Calculated properties

At the HSE06 level, Sn on Ga's site next to Zn on Ga's site in zinc-blende GaAs (F-43m) shows an Eb for (Sn_Ga–Zn_Ga) (q = 0) formed from Sn_Ga (q = +1) + Zn_Ga (q = -1) (isolated defects minus complex) of 0.29 eV.

According to r²SCAN, the Ca-Zn-Ga compound CaZnGa (P-6m2) has a DOS at the Fermi level of 0.38 per eV per atom.

At the r2SCAN+rVV10 level, calcium tin oxide (CaSn2O3) (Pnma) (at a temperature of 300 K) shows a phonon thermal conductivity (κph) of 6.1 W m-1 K-1, a lattice thermal conductivity κ_pure of isotopically pure material of 6.2 W m-1 K-1, a lattice thermal conductivity at a grain size of 100 nm of 3.5 W m-1 K-1, a lattice contribution to the thermal diffusivity of 3.1 mm²/s, a volumetric specific heat at constant volume of 1.95 MJ/(m³ K) and a mode-heat-capacity-weighted average anharmonic linewidth as a percentage of frequency of 2.2.

According to r²SCAN, RbPaO2S (P4mm) has a formation energy per atom of -2.82 eV per atom.

According to r²SCAN, a HgMo6S8 Chevrel phase(01-12) slab (S termination above S and Mo) has an outward relaxation of surface S atoms relative to the slab center of 0.07 angstrom.

According to HSE06, Sn on Ge's site next to a vacancy of Ge in zinc-blende SiGe (F-43m) (an ordered alloy) (remark: Sn_Ge–v_Ge(-1) can rearrange into a lower defect; Sn_Ge(0) can rearrange into a lower defect; v_Ge(-1) can rearrange into a lower defect) has an Eb for (Sn_Ge–V_Ge) (q = -1) formed from Sn_Ge (q = 0) + V_Ge (q = -1) (isolated defects minus complex) of 0.43 eV.

According to r2SCAN with HSE06 band edges, Cu on Mg's site in K2MgH4 (I4/mmm) (remark: further charges may be stable) has a (3+/2+) triple donor level above the valence band of 0.63 eV, a (3+/2+) triple donor level below the conduction band of 3.88 eV, a (2+/1+) double donor level above the valence band of 0.74 eV, a (2+/1+) double donor level below the conduction band of 3.78 eV, a (1+/0) donor level above the valence band of 2.42 eV and a (1+/0) donor level below the conduction band of 2.09 eV.

At the r2SCAN with HSE06 band edges level, interstitial H in KNaLaNbO5 (P4/nmm) (in the growth that favours it most) shows a formation energy in the +1 charge state with the Fermi level at the valence band maximum of -1.93 eV and a formation energy in the -1 charge state with the Fermi level at the valence band maximum of 4.69 eV.

According to PBEsol, Mo substituting for Sn in rock-salt SnTe (Fm-3m) (1 in 16) (remark: doubtful: the moment doesn't fit the electron count, so bands are partly filled on this k-mesh) has a net spin magnetization integrated over the cell of 3.265 Bohr magnetons and a largest atomic spin magnetic moment of 2.259 Bohr magnetons.

At the r2SCAN shifted to the HSE06 gap level, yttrium ruthenium oxide (Y3RuO6) (R-3) shows a n∞ of 2.15, an ε_inf of 4.64, a refractive index at a wavelength of 589 nm of 2.25, a static electronic birefringence of 0.119, a birefringence value (Δn) at λ = 589 nm of 0.149 and an absorption threshold for vertical transitions at α = 1 μm⁻¹ of 2.35 eV.

At the r2SCAN+U level, MgMn2Fe2(PO4)4 (Pm) shows a maximum sphere-projected spin moment of 4.13 Bohr magnetons.

At the r²SCAN level, the Zr-Ru-Al compound Zr3Ru4Al (Pmmm) shows a wavelength at the reflectance minimum of 660 nm and a reflectivity at the dip wavelength of 48 %.

At the r²SCAN level, a neutral tin-on-ytterbium antisite (Sn_Yb) (11-fold site) in Yb-Sn compound Yb2Sn (P63/mmc) (36-atom simulation cell) shows a DOS near EF (about ±0.4 eV) of 0.169 states/eV per atom.

According to r²SCAN, Rb2CaSe2O8 (R-3m) ((0001) biaxial strain, ε = -1.5%) has a strain energy per atom of 2.621 meV atom⁻¹ and an average of the two in-plane principal stresses (tension taken as positive) of -1.546 GPa.

According to r2SCAN+rVV10, Fm-3m CaF2(111) on C2/c BiO2(001), fit 2 has a work of separation W_sep of 0.620 J/m², a shortest nearest-neighbor distance across the interface of 2.27 angstrom and a potential step due to the interface dipole of -0.890 eV.

At the HSE06 level, a calcium–carbon defect pair (Ca_Hf–C_O) in monoclinic hafnium(IV) oxide (P21/c) (remark: the host may rearrange around C_O–Ca_Hf(+4)) shows a net spin moment at charge +4 of 0 Bohr magnetons.

According to r²SCAN, a (112) slab of Nb-Au-Sn compound Nb2AuSn (I4/mmm) (Nb2AuSn termination above Nb2AuSn) has a half the trace of the surface stress tensor (tensile positive) of 3.3 N/m.

According to r²SCAN, zirconium nitride (Zr6N) (P-31m) has a SC gap of 0.42 meV, a relative width of the superconducting gap distribution of 77 %, a λL of 100 nm, a SC coherence length (ξ) of 75 nm, a renormalized Sommerfeld coefficient γ0(1 + λep) of 23 mJ/(K² mol of formula units) and a spin-summed density of states at the Fermi energy of 0.87 per eV per atom.

At the PBEsol level, the Ru-Co-Al compound Ru2CoAl4 (R-3m) (+2% axial strain in the [11-20] direction) shows a calculated band gap of 0.00 eV.

According to r2SCAN+rVV10, rubidium calcium neptunium sulfide (Rb3CaNp2S6) (C2/m) has a formation energy per atom of -1.94 eV per atom.

At the r2SCAN with HSE06 band edges level, a cobalt substitutional on cadmium (Co_Cd) in sodium cadmium oxide (Na14Cd2O9) (P-3) shows a number of unpaired spins in charge state +2 of 5, a number of unpaired spins in charge state +1 of 4 and a number of unpaired spins in charge state 0 of 3.

According to r2SCAN+U, Mn2TeO6 (Pbcm) has a ⟨V_Bader⟩(Mn) of 7.8 Å3, a ⟨V_Bader⟩(Te) of 8.7 Å3 and a ⟨V_Bader⟩(O) of 12.2 Å3.

According to r2SCAN+rVV10, lithium silver vanadium selenide (LiAg2VSe4) (I-42m) has a CBM effective mass of 0.65 m0.

At the an optimally tuned hybrid (PBE-based, with a spin-orbit correction) level, lanthanum tin sulfide (La3SnS6) (Cm) shows a calculated lowest direct band gap minus fundamental band gap from the optimally tuned hybrid of 0.03 eV.